DFT results

Crystal; Symmetry; Case; experiment; Method; Remark; Result
RuBi6O12; P-1; -; -; DFT-r2SCAN; -; "elastic tensor component C45 19.9 GPa; elastic tensor component C46 13.1 GPa; elastic tensor component C56 9.2 GPa"
Sr2InIrO6; P21/c; -; -; DFT-r2SCAN; -; "elastic tensor component C11 227 GPa; elastic tensor component C12 127 GPa; elastic tensor component C13 127 GPa; elastic tensor component C22 223 GPa; elastic tensor component C23 107 GPa; elastic tensor component C33 254 GPa"
amorphous Ta57Bi43 oxide; -; -; -; r²SCAN+rVV10; a learned potential made the glass; "average Bi Born effective charge Z* 4.42 e; average O Born effective charge Z* -2.59 e; average Ta Born effective charge Z* 6.05 e"
Rb4Tl2PbHg8CdS16; F222; -; -; DFT-r2SCAN; -; volume per atom 29.5 Å³ per atom
Au2Mn3Ca; P6/mmm; -; -; DFT-r2SCAN; -; "max. atomic moment 4.14 Bohr magnetons; spontaneous magnetization 0.39 T; magnitude of the spin polarisation P at the Fermi energy 1 %; energy of the lowest non-ferromagnetic order relative to the ferromagnetic state -82 meV per magnetic atom"
Ba2Au4InAl3; P-4m2; -; -; DFT-r2SCAN; -; "unsigned quadrupole coupling constant (QCC) of In 28.7 MHz; frequency of the uppermost In NQR line 4.78 MHz"
Cr3Te4; C2/m; -; -; r²SCAN+rVV10; metallic, and in good metals electrons carry most of the heat; "PBEsol Wiedemann-Franz electronic thermal conductivity κel at 300 K 13 W/(m K); K/G 1.85; longitudinal wave speed cL 3.89 km s⁻¹; shear-wave speed cs 2.18 km s⁻¹; mean sound velocity vm 2.43 km s⁻¹; TD 249 K; theoretical minimum κL 0.54 W/(m K)"
VW3S5Se3; P3m1; neutral vacant S site (Va_{S}) (site 5 of 5), cell size N_atoms = 36; -; rVV10; -; "electronic DOS in a window of about ±0.4 eV centered on the Fermi energy 0.195 states/eV per atom; spin polarization P close to the Fermi level -22.68 %; total magnetic moment per cell 2.582 Bohr magnetons; largest on-site spin moment 0.786 Bohr magnetons"
InIrY2; P4/mmm; (110) surface, slab thickness = 12.1 Å; -; vdW-DF3-opt1; doubtful; electronic DOS in a window of about ±0.2 eV centered on the Fermi energy 0.632 states/eV per atom
HIO3; P212121; -; -; r²SCAN and r²SCAN+rVV10; signs depend on the cell's orientation; "electronic contribution to the Pockels coefficient r52 -1.72 pm/V; electronic contribution to the Pockels coefficient r63 -1.63 pm/V; electronic contribution to the Pockels coefficient r41 -1.45 pm/V"
Ti2AlN (0001) (P6_3/mmc) grown on Nd2O2Se (0001) (P-3m1); -; -; -; r²SCAN+rVV10; -; "minimum atom–atom distance between film and substrate 1.97 Å; interface dipole (ID) 2.67 eV"
C6H2BrF3; Pc; -; -; r²SCAN+rVV10; -; "hole effective mass along a direction 23° from [101] 3.4 m₀; mh* along b 4.7 m₀"
spinel Al2HgSe4; -; -; density 6.06 g/cm³ (spinel, metastable high-pressure phase, X-ray density); DFT-r2SCAN; -; "energy above the hull (EAH) 55 meV/atom; cohesive energy 3.31 eV per atom; density 5.87 g/cc; formation enthalpy with spin-orbit coupling -0.778 eV per atom"
AuPS2; Pm; two-dimensional structure, 2-layer; -; PET-OMat-S+D3(BJ) (machine-learned potential); -; cleavage energy Ecl 0.45 J m⁻²
CrHg2F8; C2/m; -; -; DFT-HSE06; -; largest unsigned sphere-projected magnetic moment among chromium sites 1.64 Bohr magnetons
Cd3HgS2Se2; R3m; +2% biaxial strain in the (10-10) plane; -; TASK; -; theoretical VBM–CBM gap 1.15 eV